Calculated properties

AgMnInTe3 (space group Cm) by r2SCAN+rVV10 => average phonon frequency of the Ag atoms 79 1/cm, average phonon frequency of the Mn atoms 155 1/cm, average phonon frequency of the In atoms 114 1/cm, average phonon frequency of the Te atoms 105 1/cm
Th₂N₂Se (space group P-3m1) by r²SCAN => average phonon frequency of the Th atoms 123 1/cm, average phonon frequency of the N atoms 433 1/cm, average phonon frequency of the Se atoms 136 1/cm
Li₃VO₄·6H₂O (space group R3) by r²SCAN => average phonon frequency of the Li atoms 393 1/cm, average phonon frequency of the V atoms 411 1/cm, average phonon frequency of the O atoms 404 1/cm, average phonon frequency of the H atoms 1672 1/cm
CdCa₂P₂ (space group Cmc2₁) by r²SCAN => average phonon frequency of the Ca atoms 169 1/cm, average phonon frequency of the Cd atoms 107 1/cm, average phonon frequency of the P atoms 230 1/cm
Mo₃InTe₃ (space group P6₃/m) by r2SCAN+rVV10 => mean vibrational frequency 141 1/cm, TD derived from the average phonon frequency 270 K, largest frequency gap in the phonon band structure 0 1/cm, E_ZPE 26.2 meV per atom, specific heat capacity at constant volume cV (T = 298 K) 0.212 J/g·K
CrVO3 (space group R-3) by r2SCAN+U => average phonon frequency of the Cr atoms 313 1/cm, average phonon frequency of the V atoms 297 1/cm, average phonon frequency of the O atoms 471 1/cm
Na2Er2O(BO3)2 (space group P21/c) by r²SCAN => average phonon frequency of the Na atoms 193 1/cm, average phonon frequency of the Er atoms 141 1/cm, average phonon frequency of the B atoms 905 1/cm, average phonon frequency of the O atoms 472 1/cm
KBS₂O₈ (space group P4/ncc) by r²SCAN => average phonon frequency of the K atoms 115 1/cm, average phonon frequency of the B atoms 831 1/cm, average phonon frequency of the S atoms 688 1/cm, average phonon frequency of the O atoms 550 1/cm
ErTlS₂ (space group R-3m) by r2SCAN+rVV10 => average phonon frequency of the Tl atoms 44 1/cm, average phonon frequency of the Er atoms 106 1/cm, average phonon frequency of the S atoms 221 1/cm
BaSrC₂O₆ (space group C2/c) by r²SCAN => average phonon frequency of the Ba atoms 98 1/cm, average phonon frequency of the Sr atoms 140 1/cm, average phonon frequency of the C atoms 1004 1/cm, average phonon frequency of the O atoms 479 1/cm
TaSmO₄ (space group P2/c) by r²SCAN => average phonon frequency of the Sm atoms 146 1/cm, average phonon frequency of the Ta atoms 186 1/cm, average phonon frequency of the O atoms 453 1/cm
double perovskite ReLa₂LiO₆ by r²SCAN => average phonon frequency of the Li atoms 330 1/cm, average phonon frequency of the La atoms 124 1/cm, average phonon frequency of the Re atoms 183 1/cm, average phonon frequency of the O atoms 394 1/cm
Al₉Rh₂ (space group P2₁/c) by r²SCAN => average phonon frequency of the Rh atoms 181 1/cm, average phonon frequency of the Al atoms 244 1/cm
HoKP₄O₁₂ (space group C2/c) by r²SCAN => average phonon frequency of the K atoms 103 1/cm, average phonon frequency of the Ho atoms 133 1/cm, average phonon frequency of the P atoms 643 1/cm, average phonon frequency of the O atoms 531 1/cm
Pt₂Nb (space group Immm) by r²SCAN => average phonon frequency of the Nb atoms 178 1/cm, average phonon frequency of the Pt atoms 119 1/cm
Fe₄CaBaO₇ (space group Cc) by r2SCAN+U => average phonon frequency of the Ba atoms 83 1/cm, average phonon frequency of the Ca atoms 221 1/cm, average phonon frequency of the Fe atoms 228 1/cm, average phonon frequency of the O atoms 393 1/cm